DFT results

[r²SCAN+rVV10] AlOF (Pmmn, No. 59): zz component of the Al electric-field-gradient tensor in its principal axis system = -1.87 ×10²¹ V/m², EFG asymmetry parameter η at the Al site = 0.76, magnitude of CQ(Al) = 6.63 MHz, highest Al NQR frequency = 1.82 MHz, zz component of the O electric-field-gradient tensor in its principal axis system = 2.22 ×10²¹ V/m², EFG asymmetry parameter η at the O site = 0.09
[r2SCAN] Y2NbMnSi2 (P-4m2, No. 115): zz component of the Y electric-field-gradient tensor in its principal axis system = 1.63 ×10²¹ V/m², EFG asymmetry parameter η at the Y site = 0.74, zz component of the Nb electric-field-gradient tensor in its principal axis system = -3.00 ×10²¹ V/m², EFG asymmetry parameter η at the Nb site = 0.00, magnitude of CQ(Nb) = 23.2 MHz, highest Nb NQR frequency = 3.87 MHz
[r2SCAN] CaNi2Pt (R-3m): zz component of the Ni electric-field-gradient tensor in its principal axis system = -1.58 ×10²¹ V/m², magnitude of CQ(Ni) = 6.20 MHz, highest Ni NQR frequency = 3.12 MHz
[r2SCAN] CaAg4Al6 (P-6m2): zz component of the Ca electric-field-gradient tensor in its principal axis system = -1.22 ×10²¹ V/m², EFG asymmetry parameter η at the Ca site = 0.00, magnitude of CQ(Ca) = 1.21 MHz, highest Ca NQR frequency = 0.258 MHz